Calculated properties

Formula; Space group; Case; experiment; Functional; Electronic specific-heat coefficient γ [mJ/(mol K²)]
B1 niobium carbide (NbC); -; uniaxial strain ∥ [111]: +1.5%; unstrained NbC (Fm-3m): Sommerfeld coefficient = 2.84 mJ/(mol K²) (nearly stoichiometric composition); PBEsol+DMFT; 1.794
NbCoNiAl; F-43m; -0.5% biaxial strain in the (001) plane; -; PBEsol+DMFT; 17.364
La3V2N6; I4/mmm; -; -; PBEsol+DMFT; 6.65
Sc2CoAl8; P4/mmm; -; -; PBEsol+DMFT; 10.03
TaTiCN; R3m; -; -; PBEsol+DMFT; 3.440
Sc2NiAl; P4/mmm; (110) surface, 4.5 Å film; -; PBEsol+DMFT; 15.040
Ta2CoRu5; I4/mmm; at p = 3 GPa; -; PBEsol+DMFT; 26.848
Ti2MoMn3; P4/mmm; -; -; PBEsol+DMFT; 22.200
Cr3Fe; Pm-3n; -; -; PBEsol+DMFT; 23.608
rock-salt TiC; Fm-3m; +0.75% uniaxial strain along [001]; unstrained TiC (B1 (NaCl type), Fm-3m): Sommerfeld coefficient = 0.51 mJ/(mol K²); PBEsol+DMFT; 0.672
V4CrCo3; P4/mmm; -; -; PBEsol+DMFT; 72.984
Fe2InS2; I4/mmm; -; -; PBEsol+DMFT; 4.600
HfNb3Co8Cu4; Pm-3m; -; -; PBEsol+DMFT; 14.11
(100)-oriented La4RuIr surface; Cmmm; 4.7 Å thick film; -; PBEsol+DMFT; 11.058
Ni3Ga; Pm-3m; -; Sommerfeld coefficient = 24 mJ/(mol K²) (Cu3Au type); PBEsol+DMFT; 23.492
BaRh2GaAs; I4mm; -1% (100) biaxial strain; -; PBEsol+DMFT; 3.530